r2SCAN gives a He_i center in MoZn7 (Fm-3m) (remark: with one Zn atom pushed out of its site) a partial atomic volume of a single added He atom of 13.3 Å3.